First-principles data

When In₂LaPd₄ (I4/mmm) is calculated with PBEsol, the unit cell volume (14 atoms) is 262.4 Å³.

We ran PBEsol on ordered Ga₀.₆In₀.₄Sb (Imm2) and found that its unit cell volume (20 atoms) is 618.0 Å³.

When PdSnTm (P6̄2m) is calculated with r2SCAN, the volume of the conventional unit cell is 189.1 Å³ and the number of atoms in the cell is 9.

We ran r2SCAN on Au₄Nb (I4/m) and found that its cell volume (Z = 2) is 174.0 Å³.

We ran r2SCAN on AlMgN₆Sc₂Zr₂ (C2/m) and found that its cell volume is 264.2 Å³ and its number of formula units Z is 2.

When GaN₆Sc₅ (C2/m) is calculated with MACE-MPA-0 (machine-learned potential), the unit-cell volume is 269.3 Å³ and the number of formula units Z is 2.

When CCdMnTi₂ (P4/mmm) is calculated with SevenNet-l3i5 (machine-learned potential), the unit-cell volume (Z = 1) is 70.15 Å³.

We ran PBE on AuC₂O₆Ru (R3̄) and found that its volume of the conventional unit cell (hexagonal axes) is 345.0 Å³ and its number of atoms in the cell is 30.

We ran r²SCAN+rVV10 on LaNaSe₂ (R3̄m) and found that its cell volume V (hexagonal axes) is 336.4 Å³ and its number of atoms in the cell is 12.

We ran PBE on Cl₂NbSe₂ (C2/m) and found that its cell volume V is 587.6 Å³ and its number of atoms in the cell is 20.

When Ir2ZnZr (I4/mmm) is calculated with r²SCAN+SOC, the volume of the unit cell is 125.2 Å³ and the number of atoms in the cell is 8.

When Al₃As₃GaSb (P3m1) is calculated with HSE06, the unit cell volume is 195.8 Å³ and the number of formula units Z is 1.